Computed values

Compound; Space group; System; Functional; Remark; Result
GeS2; P42/nmc, no. 137; nitrogen substituting for sulfur (N(S)), in the growth environment that most promotes this defect; r²SCAN+rVV10 with HSE06 band edges; -; "formation energy in the +1 charge state with the Fermi level at the valence band maximum 2.08 eV; formation energy in the 0 charge state with the Fermi level at the valence band maximum 2.79 eV; formation energy in the -1 charge state with the Fermi level at the valence band maximum 3.76 eV"
Ag10Si4O13; P-1, no. 2; oxygen vacancy (V(O)), Wyckoff 2i, x = 0.02, y = 0.79, z = 0.12, at equilibrium with the decomposition phases; r²SCAN with HSE06 band edges; further charges may be stable; formation energy in the 0 charge state with the Fermi level at the valence band maximum 3.00 eV
Sr2PO3N; Pnma, no. 62; nitrogen on the oxygen site (N(O)), 8d (0.23, 0.53, 0.33), at the defect's most favourable chemical potentials; r²SCAN with HSE06 band edges; -; formation energy in the -1 charge state with the Fermi level at the valence band maximum 2.78 eV
parascandolaite (MgKF3); -; scandium substituting for magnesium (Sc(Mg)), in the growth environment that most promotes this defect; r²SCAN with HSE06 band edges; -; "formation energy in the +1 charge state with the Fermi level at the valence band maximum -6.66 eV; formation energy in the 0 charge state with the Fermi level at the valence band maximum 1.37 eV; formation energy in the -1 charge state with the Fermi level at the valence band maximum 11.69 eV"